{"compound": "Ag2HgSiS4", "space_group": "#31", "system": "p-type carriers", "method": "r2SCAN + SOC", "remark": "The undoped crystal's own electrons and holes change the coefficient by 10 μV/K or more up to 10¹⁸ per cm³ at 900 K, and the second set's often at heavier doping and lower temperature too. Those values hang on the gap, and on giving electrons and holes the same relaxation time. r2SCAN usually makes a gap too narrow. HSE06 gives these bands a gap of 1.65 eV", "Seebeck coefficient (1e+18 cm⁻³ doping, 300 K) [μV/K]": 504, "Seebeck coefficient (1e+19 cm⁻³ doping, 300 K) [μV/K]": 309, "Seebeck coefficient (1e+20 cm⁻³ doping, 300 K) [μV/K]": 135, "Seebeck coefficient (1e+21 cm⁻³ doping, 300 K) [μV/K]": 54}
{"compound": "strontium titanium oxide (Sr2TiO4)", "space_group": "#14", "system": "p-type carriers", "method": "r2SCAN + SOC", "remark": "The holes are so heavy that they may hop rather than move in bands, which the calculation assumes", "Seebeck coefficient (1e+18 cm⁻³ doping, 300 K) [μV/K]": 710, "Seebeck coefficient (1e+19 cm⁻³ doping, 300 K) [μV/K]": 512, "Seebeck coefficient (1e+20 cm⁻³ doping, 300 K) [μV/K]": 315, "Seebeck coefficient (1e+21 cm⁻³ doping, 300 K) [μV/K]": 131}
{"compound": "C16H20FeN14S2", "space_group": "P-1", "system": "holes", "method": "HSE06 + SOC", "remark": "The holes are so heavy that they may hop rather than move in bands, which the calculation assumes", "Seebeck coefficient (1e+18 cm⁻³ doping, 300 K) [μV/K]": 724, "Seebeck coefficient (1e+19 cm⁻³ doping, 300 K) [μV/K]": 525, "Seebeck coefficient (1e+20 cm⁻³ doping, 300 K) [μV/K]": 326}
{"compound": "cesium gold fluoride (CsAuF6)", "space_group": "#148", "system": "free carriers (electrons)", "method": "HSE06 + SOC", "remark": "The electrons are so heavy that they may hop rather than move in bands, which the calculation assumes", "Seebeck coefficient (1e+18 cm⁻³ doping, 300 K) [μV/K]": -802, "Seebeck coefficient (1e+19 cm⁻³ doping, 300 K) [μV/K]": -603, "Seebeck coefficient (1e+20 cm⁻³ doping, 300 K) [μV/K]": -405, "Seebeck coefficient (1e+21 cm⁻³ doping, 300 K) [μV/K]": -209}
{"compound": "ZnGa3ON3", "space_group": "P1", "system": "electrons", "method": "r2SCAN + SOC", "Seebeck coefficient (1e+18 cm⁻³ doping, 300 K) [μV/K]": -280, "Seebeck coefficient (1e+19 cm⁻³ doping, 300 K) [μV/K]": -111, "Seebeck coefficient (1e+20 cm⁻³ doping, 300 K) [μV/K]": -30}
{"compound": "InSbTe3", "space_group": "#11", "system": "free carriers (electrons)", "method": "r2SCAN + SOC", "remark": "The undoped crystal's own electrons and holes change the coefficient by 10 μV/K or more up to 10²⁰ per cm³ at 300 K, up to 10²⁰ at 600 K and up to 10²⁰ at 900 K, and the second set's often at heavier doping and lower temperature too. Those values hang on the overlap, and on giving electrons and holes the same relaxation time. r2SCAN can close a real gap. HSE06 gives these bands no gap", "Seebeck coefficient (1e+18 cm⁻³ doping, 300 K) [μV/K]": 0, "Seebeck coefficient (1e+19 cm⁻³ doping, 300 K) [μV/K]": -5, "Seebeck coefficient (1e+20 cm⁻³ doping, 300 K) [μV/K]": -52, "Seebeck coefficient (1e+21 cm⁻³ doping, 300 K) [μV/K]": -30}
{"compound": "La2Ti3O9", "space_group": "P-1", "system": "holes", "method": "r2SCAN + SOC", "Seebeck coefficient (1e+18 cm⁻³ doping, 300 K) [μV/K]": 694, "Seebeck coefficient (1e+19 cm⁻³ doping, 300 K) [μV/K]": 496, "Seebeck coefficient (1e+20 cm⁻³ doping, 300 K) [μV/K]": 298, "Seebeck coefficient (1e+21 cm⁻³ doping, 300 K) [μV/K]": 108}
{"compound": "silver gold fluoride (AgAuF6)", "space_group": "#148", "system": "p-type carriers", "method": "r2SCAN + SOC", "remark": "The undoped crystal's own electrons and holes change the coefficient by 10 μV/K or more up to 10¹⁸ per cm³ at 600 K and up to 10¹⁹ at 900 K, and the second set's often at heavier doping and lower temperature too. Those values hang on the gap, and on giving electrons and holes the same relaxation time. r2SCAN usually makes a gap too narrow. HSE06 gives these bands a gap of 1.39 eV", "Seebeck coefficient (1e+18 cm⁻³ doping, 300 K) [μV/K]": 720, "Seebeck coefficient (1e+19 cm⁻³ doping, 300 K) [μV/K]": 522, "Seebeck coefficient (1e+20 cm⁻³ doping, 300 K) [μV/K]": 325, "Seebeck coefficient (1e+21 cm⁻³ doping, 300 K) [μV/K]": 140}
{"compound": "calcium copper phosphide (CaCu2P2)", "space_group": "#139", "system": "free carriers (electrons)", "method": "r2SCAN + SOC", "remark": "The undoped crystal's own electrons and holes change the coefficient by 10 μV/K or more up to 10²¹ per cm³ at 300 K, up to 10²¹ at 600 K and up to 10²¹ at 900 K, and the second set's often at heavier doping and lower temperature too. Those values hang on the overlap, and on giving electrons and holes the same relaxation time. r2SCAN can close a real gap", "Seebeck coefficient (1e+18 cm⁻³ doping, 300 K) [μV/K]": -10, "Seebeck coefficient (1e+19 cm⁻³ doping, 300 K) [μV/K]": -10, "Seebeck coefficient (1e+20 cm⁻³ doping, 300 K) [μV/K]": -11, "Seebeck coefficient (1e+21 cm⁻³ doping, 300 K) [μV/K]": -17}
{"compound": "Zr2SeS3", "space_group": "Pmn21", "system": "electrons", "method": "r2SCAN + SOC", "remark": "The undoped crystal's own electrons and holes change the coefficient by 10 μV/K or more up to 10¹⁸ per cm³ at 900 K, and the second set's often at heavier doping and lower temperature too. Those values hang on the gap, and on giving electrons and holes the same relaxation time. r2SCAN usually makes a gap too narrow. HSE06 gives these bands a gap of 1.45 eV", "Seebeck coefficient (1e+18 cm⁻³ doping, 300 K) [μV/K]": -619, "Seebeck coefficient (1e+19 cm⁻³ doping, 300 K) [μV/K]": -422, "Seebeck coefficient (1e+20 cm⁻³ doping, 300 K) [μV/K]": -235, "Seebeck coefficient (1e+21 cm⁻³ doping, 300 K) [μV/K]": -97}
{"compound": "triclinic WO3", "system": "p-type carriers", "method": "HSE06 + SOC", "Seebeck coefficient (1e+18 cm⁻³ doping, 300 K) [μV/K]": 723, "Seebeck coefficient (1e+19 cm⁻³ doping, 300 K) [μV/K]": 525, "Seebeck coefficient (1e+20 cm⁻³ doping, 300 K) [μV/K]": 328, "Seebeck coefficient (1e+21 cm⁻³ doping, 300 K) [μV/K]": 142}
{"compound": "K2Cd(SeO3)2", "space_group": "#166", "system": "free carriers (electrons)", "method": "r2SCAN + SOC", "Seebeck coefficient (1e+18 cm⁻³ doping, 300 K) [μV/K]": -458, "Seebeck coefficient (1e+19 cm⁻³ doping, 300 K) [μV/K]": -264, "Seebeck coefficient (1e+20 cm⁻³ doping, 300 K) [μV/K]": -103, "Seebeck coefficient (1e+21 cm⁻³ doping, 300 K) [μV/K]": -91}
{"compound": "Ge2Sb2S5", "space_group": "P-3m1", "system": "holes", "method": "HSE06 + SOC", "Seebeck coefficient (1e+19 cm⁻³ doping, 300 K) [μV/K]": 53, "Seebeck coefficient (1e+20 cm⁻³ doping, 300 K) [μV/K]": 108}
{"compound": "Bi6GeSe10", "space_group": "R-3m", "system": "holes", "method": "r2SCAN + SOC", "remark": "The undoped crystal's own electrons and holes change the coefficient by 10 μV/K or more up to 10¹⁸ per cm³ at 300 K, up to 10¹⁹ at 600 K and up to 10²⁰ at 900 K, and the second set's often at heavier doping and lower temperature too. Those values, of which some even have their sign reversed, hang on the gap, and on giving electrons and holes the same relaxation time. r2SCAN usually makes a gap too narrow. HSE06 gives these bands a gap of 0.18 eV", "Seebeck coefficient (1e+18 cm⁻³ doping, 300 K) [μV/K]": 181, "Seebeck coefficient (1e+19 cm⁻³ doping, 300 K) [μV/K]": 151, "Seebeck coefficient (1e+20 cm⁻³ doping, 300 K) [μV/K]": 140, "Seebeck coefficient (1e+21 cm⁻³ doping, 300 K) [μV/K]": 46}
{"compound": "strontium calcium zinc antimonide (SrCaZnSb2)", "space_group": "#36", "system": "free carriers (electrons)", "method": "HSE06 + SOC", "Seebeck coefficient (1e+18 cm⁻³ doping, 300 K) [μV/K]": -373, "Seebeck coefficient (1e+19 cm⁻³ doping, 300 K) [μV/K]": -186, "Seebeck coefficient (1e+20 cm⁻³ doping, 300 K) [μV/K]": -55}
{"compound": "yttrium scandium indium oxide (YScIn2O6)", "space_group": "#146", "system": "free carriers (electrons)", "method": "HSE06 + SOC", "Seebeck coefficient (1e+18 cm⁻³ doping, 300 K) [μV/K]": -372, "Seebeck coefficient (1e+19 cm⁻³ doping, 300 K) [μV/K]": -184, "Seebeck coefficient (1e+20 cm⁻³ doping, 300 K) [μV/K]": -54}